{"formula": "cubic perovskite CaFeO3", "sg": "Pm-3m", "case": "transition: Curie", "xc": "PBE force theorem, Monte Carlo", "force-theorem Curie point [K]": 807}
{"formula": "LuHfFe4", "sg": "F-43m, cubic", "case": "transition: Curie", "xc": "PBE force theorem, Monte Carlo", "force-theorem Curie point [K]": 987}
{"formula": "Co6Zn", "sg": "R-3, rhombohedral", "case": "transition: Curie", "xc": "LDA force theorem, Monte Carlo", "force-theorem Curie point [K]": 917}
{"formula": "Fe2Co4AlSi", "sg": "P4/mmm, tetragonal", "case": "transition: Curie", "xc": "PBE force theorem, Monte Carlo", "force-theorem Curie point [K]": 1167}
{"formula": "L12 triiron aluminide", "case": "transition: Curie", "expt.": "Fe3Al (BiF3 type (D03), Fm-3m): Curie temperature 500 °C, or 773 K", "xc": "PBE force theorem, Monte Carlo", "force-theorem Curie point [K]": 1314}